Computed values

formula & symmetry & system & theory & remark & result \\
\hline
α-ZnP2 & P43212 & holes & r2SCAN+SOC & - & Seebeck coefficient at 300 K (doping 1e+18 per cm³) 573 μV/K; Seebeck coefficient at 300 K (doping 1e+19 per cm³) 376 μV/K; Seebeck coefficient at 300 K (doping 1e+20 per cm³) 191 μV/K \\
low kalsilite (AlKSiO4) & - & valence-band holes & HSE06+SOC & - & Seebeck coefficient at 300 K (doping 1e+18 per cm³) 693 μV/K; Seebeck coefficient at 300 K (doping 1e+19 per cm³) 496 μV/K; Seebeck coefficient at 300 K (doping 1e+20 per cm³) 305 μV/K; Seebeck coefficient at 300 K (doping 1e+21 per cm³) 152 μV/K \\
rhombohedral LaCaNS & R3m & mobile electrons & HSE06+SOC & - & Seebeck coefficient at 300 K (doping 1e+18 per cm³) -552 μV/K; Seebeck coefficient at 300 K (doping 1e+19 per cm³) -355 μV/K; Seebeck coefficient at 300 K (doping 1e+20 per cm³) -170 μV/K; Seebeck coefficient at 300 K (doping 1e+21 per cm³) -46 μV/K \\
rhombohedral WScN3 & R3c & mobile electrons & r2SCAN+SOC & - & Seebeck coefficient at 300 K (doping 1e+18 per cm³) -544 μV/K; Seebeck coefficient at 300 K (doping 1e+19 per cm³) -347 μV/K; Seebeck coefficient at 300 K (doping 1e+20 per cm³) -163 μV/K; Seebeck coefficient at 300 K (doping 1e+21 per cm³) -58 μV/K \\
Rb2CrO4 & Pnma & holes & HSE06+SOC & The holes are so heavy that they may hop rather than move in bands, which the calculation assumes & Seebeck coefficient at 300 K (doping 1e+18 per cm³) 779 μV/K; Seebeck coefficient at 300 K (doping 1e+19 per cm³) 581 μV/K; Seebeck coefficient at 300 K (doping 1e+20 per cm³) 384 μV/K; Seebeck coefficient at 300 K (doping 1e+21 per cm³) 196 μV/K \\
trigonal K2PtC6N6 & P-31m & valence-band holes & r2SCAN+SOC & The holes are so heavy that they may hop rather than move in bands, which the calculation assumes & Seebeck coefficient at 300 K (doping 1e+18 per cm³) 746 μV/K; Seebeck coefficient at 300 K (doping 1e+19 per cm³) 547 μV/K; Seebeck coefficient at 300 K (doping 1e+20 per cm³) 348 μV/K; Seebeck coefficient at 300 K (doping 1e+21 per cm³) 140 μV/K \\
monoclinic MoSr3O6 & C2/m & valence-band holes & r2SCAN+SOC & - & Seebeck coefficient at 300 K (doping 1e+18 per cm³) 643 μV/K; Seebeck coefficient at 300 K (doping 1e+19 per cm³) 446 μV/K; Seebeck coefficient at 300 K (doping 1e+20 per cm³) 257 μV/K; Seebeck coefficient at 300 K (doping 1e+21 per cm³) 130 μV/K \\
Ge3Te2Se & P3m1 & holes & HSE06+SOC & - & Seebeck coefficient at 300 K (doping 1e+18 per cm³) 455 μV/K; Seebeck coefficient at 300 K (doping 1e+19 per cm³) 261 μV/K; Seebeck coefficient at 300 K (doping 1e+20 per cm³) 91 μV/K; Seebeck coefficient at 300 K (doping 1e+21 per cm³) 40 μV/K \\
cubic TiS2 & Fd-3m & electrons & HSE06+SOC & - & Seebeck coefficient at 300 K (doping 1e+18 per cm³) -384 μV/K; Seebeck coefficient at 300 K (doping 1e+19 per cm³) -205 μV/K; Seebeck coefficient at 300 K (doping 1e+20 per cm³) -66 μV/K; Seebeck coefficient at 300 K (doping 1e+21 per cm³) -27 μV/K \\
double perovskite BiNaCs2F6 & - & mobile electrons & r2SCAN+SOC & - & Seebeck coefficient at 300 K (doping 1e+18 per cm³) -584 μV/K; Seebeck coefficient at 300 K (doping 1e+19 per cm³) -387 μV/K; Seebeck coefficient at 300 K (doping 1e+20 per cm³) -198 μV/K; Seebeck coefficient at 300 K (doping 1e+21 per cm³) -63 μV/K \\
triclinic SiAsS & P-1 & valence-band holes & HSE06+SOC & - & Seebeck coefficient at 300 K (doping 1e+18 per cm³) 538 μV/K; Seebeck coefficient at 300 K (doping 1e+19 per cm³) 341 μV/K; Seebeck coefficient at 300 K (doping 1e+20 per cm³) 156 μV/K; Seebeck coefficient at 300 K (doping 1e+21 per cm³) 39 μV/K \\
monoclinic Zr2BaO5 & C2/m & mobile electrons & HSE06+SOC & - & Seebeck coefficient at 300 K (doping 1e+18 per cm³) -516 μV/K; Seebeck coefficient at 300 K (doping 1e+19 per cm³) -320 μV/K; Seebeck coefficient at 300 K (doping 1e+20 per cm³) -141 μV/K; Seebeck coefficient at 300 K (doping 1e+21 per cm³) -27 μV/K \\
monoclinic GaCuTeSe & Cc & valence-band holes & HSE06+SOC & - & Seebeck coefficient at 300 K (doping 1e+18 per cm³) 420 μV/K; Seebeck coefficient at 300 K (doping 1e+19 per cm³) 242 μV/K; Seebeck coefficient at 300 K (doping 1e+20 per cm³) 110 μV/K; Seebeck coefficient at 300 K (doping 1e+21 per cm³) 40 μV/K \\
monoclinic V2Ca2O7 & C2/m & valence-band holes & r2SCAN+SOC & - & Seebeck coefficient at 300 K (doping 1e+18 per cm³) 740 μV/K; Seebeck coefficient at 300 K (doping 1e+19 per cm³) 541 μV/K; Seebeck coefficient at 300 K (doping 1e+20 per cm³) 344 μV/K; Seebeck coefficient at 300 K (doping 1e+21 per cm³) 159 μV/K \\
TiS3 & P21/m & electrons & HSE06+SOC & - & Seebeck coefficient at 300 K (doping 1e+18 per cm³) -512 μV/K; Seebeck coefficient at 300 K (doping 1e+19 per cm³) -316 μV/K; Seebeck coefficient at 300 K (doping 1e+20 per cm³) -138 μV/K; Seebeck coefficient at 300 K (doping 1e+21 per cm³) -34 μV/K \\
cubic AuSrBaSb & F-43m & valence-band holes & HSE06+SOC & - & Seebeck coefficient at 300 K (doping 1e+18 per cm³) 517 μV/K; Seebeck coefficient at 300 K (doping 1e+19 per cm³) 320 μV/K; Seebeck coefficient at 300 K (doping 1e+20 per cm³) 141 μV/K; Seebeck coefficient at 300 K (doping 1e+21 per cm³) 53 μV/K \\